## monoclinic Tl3PuF7 (Cm, no. 8)
r2SCAN+U results
unit-cell volume (Z = 2): 444.0 Å³